Calculated properties

ZnHgTe₂ in R3m / GGA-PBE / volume of the conventional unit cell (hexagonal axes): 397.0 Å³ / number of formula units Z: 3 / volume per atom: 33.09 Å³
cubic LaAlO3 in Pm-3m / SevenNet-l3i5 (machine-learned potential) / conventional cell volume (5 atoms): 55.35 Å³
AlBaSiH in P3m1 / GGA-PBEsol / unit-cell volume (4 atoms): 81.38 Å³
TiLa₂SrO₆ in R-3 / GGA-PBEsol / unit-cell volume (hexagonal axes): 432.8 Å³ / number of atoms in the cell: 30 / volume per atom: 14.43 Å³
Co₇Ti₄Ge₄ in Fd-3m / r2SCAN meta-GGA / cell volume: 1522 Å³ / number of formula units Z: 8 / volume per atom: 12.68 Å³
nickel germanate in Fd-3m / rigid-ion Morse (force field) / cell volume: 567.5 Å³ / number of atoms in the cell: 56 / volume per atom: 10.13 Å³
Sr₄Sb₄BiP₃ in I4mm / r2SCAN meta-GGA / unit-cell volume: 745.4 Å³ / number of formula units Z: 2
Ba2HoAuO6 in Fm-3m / GGA-PBE / unit cell volume: 600.0 Å³ / number of formula units Z: 4
VNb₂CN₂ in I4mm / SevenNet-l3i5 (machine-learned potential) / unit cell volume: 126.5 Å³ / number of atoms in the cell: 12 / volume per atom: 10.54 Å³
Pd₃RhZr₄ in Pm / r2SCAN meta-GGA / cell volume: 150.2 Å³ / number of formula units Z: 1
NbSeO₄ in P1 / r2SCAN+rVV10 / unit cell volume: 1109 Å³ / number of formula units Z: 12
H3Se2 in P1 / r2SCAN+D3(BJ) (remark: doubtful: two programs disagree under rev-vdW-DF2) / cell volume V: 170.2 Å³ / number of formula units Z: 2 / volume per atom: 17.02 Å³
InNaSe₂ in R-3m / PBE+D3(BJ) / unit-cell volume (hexagonal axes): 283.4 Å³ / number of atoms in the cell: 12 / volume per atom: 23.62 Å³
AlMn₂O₂F₃ in Pc / r2SCAN+U / unit cell volume: 748.2 Å³ / number of atoms in the cell: 64
delafossite CuScO₂ in R-3m / GGA-PBEsol / unit cell volume (hexagonal axes, Z = 3): 151.3 Å³ / volume per atom: 12.61 Å³
TaHf₃Si₄As₄ in P4mm / r2SCAN meta-GGA / unit-cell volume (12 atoms): 206.6 Å³